Ba5RhAu in C2/c by DFT (r2SCAN) → volume of the unit cell 1371 Å³, number of atoms in the cell 28
La3GaAl4O12 in Cm by DFT (PBEsol) → volume of the unit cell 522.9 Å³, number of atoms in the cell 40
In3BAsSb3 in R3m by DFT (PBEsol) → volume of the unit cell (hexagonal axes, Z = 3) 688.4 Å³, volume per atom 28.68 Å³
SrMgAgSi2 in I-4m2 by r²SCAN+D3(BJ)-ATM → volume of the unit cell 207.4 Å³, number of formula units Z 2, volume per atom 20.74 Å³
ScGa2 in P6/mmm by DFT (PBEsol) → volume of the unit cell (3 atoms) 51.20 Å³
ErCoH6 in R-3m by DFT (r2SCAN) → volume of the unit cell (hexagonal axes) 170.6 Å³, number of formula units Z 3
BaSrSbCl in R3m by SevenNet-0 (machine-learned potential) → volume of the unit cell (hexagonal axes) 462.3 Å³, number of atoms in the cell 12
GaSc4Al2N7 in I4mm by PET-MAD-S 1.6+D3(BJ) (machine-learned potential) → volume of the unit cell (Z = 2) 283.6 Å³, volume per atom 10.13 Å³